[PET-OMAD-S (machine-learned potential)] CrB-type vanadium monoboride (remark: without LO-TO splitting): highest phonon wavenumber at q = 0 (without LO–TO splitting) = 779 1/cm
[DFT-LDA] Sr₄Te₃O [Pm-3m]: cell volume per atom = 31.3 Å^3/atom
[r2SCAN meta-GGA] CdInS₂Br [C2/m]: mean In-site bond distance (CN = 5) = 2.636 Å
[HSE06 hybrid DFT] BeP₂O₄F₄ [Cc]: computed band-gap energy = 8.29 eV